| compound | space group | case | theory | remark | result |
|---|---|---|---|---|---|
| LaHPo | P-6m2, #187 | calcium replacing lanthanum | HSE06 | - | transition level (+1/-1) above Ev 0.96 eV; transition level (+1/-1) below Ec 1.28 eV |
| MgZn2Te3 | Cc, #9 | aluminum replacing zinc, site 4a at 0.0 0.42 -0.0 | HSE06 | - | transition level (+1/-1) above Ev 2.31 eV; transition level (+1/-1) below Ec 0.27 eV |
| CuAlTeS | Cc, #9 | nickel replacing copper | HSE06 | - | donor level (+1/0) above Ev 0.30 eV; donor ionization energy (+1/0) 2.18 eV; acceptor ionization energy (0/-1) 2.26 eV; acceptor level (0/-1) below Ec 0.22 eV |
| Ag2InGaSe4 | I-4, #82 | indium vacancy defect | HSE06 | - | double donor level (+2/+1) above Ev 0.12 eV; double donor level (+2/+1) below Ec 1.06 eV; donor level (+1/0) above Ev 0.34 eV; donor ionization energy (+1/0) 0.84 eV; triple acceptor level (-2/-3) above Ev 1.03 eV; triple acceptor level (-2/-3) below Ec 0.16 eV |
| Bi3SbO7 | P-1 | N on O's site, site 2i at 0.09 0.93 0.27 | r2SCAN with HSE06 band edges | - | donor level (+1/0) above Ev 0.75 eV; donor ionization energy (+1/0) 2.78 eV; acceptor ionization energy (0/-1) 0.91 eV; acceptor level (0/-1) below Ec 2.62 eV |
| Cd4TeSe2S | I-42m, #121 | hydrogen at an interstitial site | r2SCAN+rVV10 with HSE06 band edges | - | transition level (+1/-1) above Ev 1.41 eV; transition level (+1/-1) below Ec 0.15 eV |
| potassium metatitanate | Cmcm, #63 | chromium replacing titanium | r2SCAN with HSE06 band edges | - | double donor level (+2/+1) above Ev 0.52 eV; double donor level (+2/+1) below Ec 4.67 eV; donor level (+1/0) above Ev 2.57 eV; donor ionization energy (+1/0) 2.62 eV; acceptor ionization energy (0/-1) 3.99 eV; acceptor level (0/-1) below Ec 1.20 eV |
| Na4MgTeO6 | C2 | Li on Mg's site | DD-RSH-CAM | further charges may be stable | acceptor ionization energy (0/-1) 2.86 eV; acceptor level (0/-1) below Ec 4.13 eV |
| bismuth platinate pyrochlore | - | carbon replacing oxygen, site 48f at 0.42 0.12 0.12 | HSE06 | further charges may be stable | acceptor ionization energy (0/-1) 0.95 eV; acceptor level (0/-1) below Ec 1.14 eV |
| BaSrTiS4 | P2_1/m, #11 | titanium vacancy defect | r2SCAN+rVV10 with HSE06 band edges | further charges may be stable | transition level (+2/0) above Ev 1.56 eV; transition level (+2/0) below Ec 1.57 eV; transition level (0/-2) above Ev 1.68 eV; transition level (0/-2) below Ec 1.45 eV; transition level (-2/-4) above Ev 2.57 eV; transition level (-2/-4) below Ec 0.56 eV |
| TlAgTe | Pnma, #62 | antisite tellurium on the thallium sublattice | r2SCAN+rVV10 with HSE06 band edges | - | transition level (+1/-1) above Ev 0.22 eV; transition level (+1/-1) below Ec 0.87 eV |
| tetragonal lead(II) titanate | P4mm, #99 | ruthenium at an interstitial site | DD-RSH-CAM | further charges may be stable | transition level (+4/+3) above Ev 0.79 eV; transition level (+4/+3) below Ec 3.06 eV; triple donor level (+3/+2) above Ev 1.40 eV; triple donor level (+3/+2) below Ec 2.45 eV; double donor level (+2/+1) above Ev 1.76 eV; double donor level (+2/+1) below Ec 2.09 eV |
| BaCaMgSbP | Cmc21 | C on Sb's site | r2SCAN+rVV10 with HSE06 band edges | further charges may be stable | transition level (+2/0) above Ev 0.12 eV; transition level (+2/0) below Ec 1.18 eV; acceptor ionization energy (0/-1) 0.78 eV; acceptor level (0/-1) below Ec 0.52 eV |
| InSb2S4Cl | C2/m, #12 | antimony vacancy defect, site 4i at 0.45 0 0.22 | HSE06 | further charges may be stable | transition level (+3/+1) above Ev 0.40 eV; transition level (+3/+1) below Ec 1.80 eV; transition level (+1/-3) above Ev 1.06 eV; transition level (+1/-3) below Ec 1.14 eV |
| ZrO2 | P42/nmc | Ru on Zr's site | HSE06 | further charges may be stable | acceptor ionization energy (0/-1) 2.83 eV; acceptor level (0/-1) below Ec 2.88 eV; transition level (-1/-4) above Ev 4.19 eV; transition level (-1/-4) below Ec 1.52 eV |
| Sr9Cu2Zn4O14 | C2/m, #12 | nitrogen replacing oxygen, site 4i at 0.08 0 0.59 | r2SCAN with HSE06 band edges | - | acceptor ionization energy (0/-1) 2.06 eV; acceptor level (0/-1) below Ec 1.57 eV |